Calculated properties

With DFT (r2SCAN), we obtain for Au3Sn5Sb (space group P2/m) a mean Bader basin volume V_Bader of Au of 26.1 Å³, a mean Bader basin volume V_Bader of Sn of 24.9 Å³ and a mean Bader basin volume V_Bader of Sb of 27.4 Å³.
Calculations on CaNiRhSi₂ (space group I4̄m2) with DFT (r2SCAN) yield a mean Bader basin volume V_Bader of Ca of 12.5 Å³, a mean Bader basin volume V_Bader of Ni of 14.3 Å³, a mean Bader basin volume V_Bader of Rh of 20.4 Å³ and a mean Bader basin volume V_Bader of Si of 16.0 Å³.
With r²SCAN+rVV10, we obtain for RhSnSr (space group P4/nmm) a mean Bader basin volume V_Bader of Sr of 21.3 Å³, a mean Bader basin volume V_Bader of Rh of 21.9 Å³ and a mean Bader basin volume V_Bader of Sn of 33.0 Å³.
With DFT (r2SCAN), we obtain for AsMgNi (space group R3̄m) a mean Bader basin volume V_Bader of Mg of 5.8 Å³, a mean Bader basin volume V_Bader of Ni of 14.1 Å³ and a mean Bader basin volume V_Bader of As of 26.7 Å³.
With r²SCAN+rVV10, we obtain for Br₈Rb₆Sr (space group R3̄) a mean Bader basin volume V_Bader of Rb of 28.4 Å³, a mean Bader basin volume V_Bader of Sr of 19.1 Å³ and a mean Bader basin volume V_Bader of Br of 44.0 Å³.
Calculations on Al₂Ga₂GeO₈ (space group C2/m) with DFT (r2SCAN) yield a mean Bader basin volume V_Bader of Ga of 8.4 Å³, a mean Bader basin volume V_Bader of Al of 3.2 Å³, a mean Bader basin volume V_Bader of Ge of 6.1 Å³ and a mean Bader basin volume V_Bader of O of 13.0 Å³.
Calculations on Sr2SeBr2 (space group R-3m) with r²SCAN+rVV10 yield a mean Bader basin volume V_Bader of Sr of 19.6 Å³, a mean Bader basin volume V_Bader of Se of 41.8 Å³ and a mean Bader basin volume V_Bader of Br of 43.7 Å³.
With DFT (r2SCAN), we obtain for AlCuPd₂Sc₄ (space group R3̄m) a mean Bader basin volume V_Bader of Sc of 11.5 Å³, a mean Bader basin volume V_Bader of Pd of 27.2 Å³, a mean Bader basin volume V_Bader of Cu of 22.3 Å³ and a mean Bader basin volume V_Bader of Al of 22.2 Å³.